compound & symmetry & case & theory & hole mass by G0W0, in the lightest direction [mₑ] & hole mass by G0W0, in the heaviest direction [mₑ] & assured density-of-states mass of the holes by G0W0 [mₑ] & complexity factor of the holes by G0W0 & assured complexity factor of the holes by G0W0 \\
\hline
Ca$_2$GeTeO$_7$ & #74 & start: r²SCAN, carriers: holes & G₀W₀@r2SCAN & 1.08 & 5.89 & 3.17 & 2.5 & 2.5 \\